Computed values

Within the study of a defect in DD-RSH-CAM (with r²SCAN's lattice and size correction), P vacancy in CsBe4P3 (space group P4/mmm) is found to have a donor ionisation energy EC − ED calculated with DD-RSH-CAM of 0.30 eV, a DD-RSH-CAM acceptor transition level of the defect relative to the valence band maximum of 1.50 eV and a DD-RSH-CAM depth of the deepest anion vacancy defect level, measured from the nearer of the VBM and CBM of 0.30 eV.

The beryllium interstitial in Ag2In2SiS6 (space group Cc, no. 9) was studied in the study of a defect in DD-RSH-CAM (with r²SCAN's lattice and size correction), where its donor ionisation energy EC − ED calculated with DD-RSH-CAM equals 0.78 eV and its min(ET − EV, EC − ET) for the deepest defect level in DD-RSH-CAM equals 0.78 eV.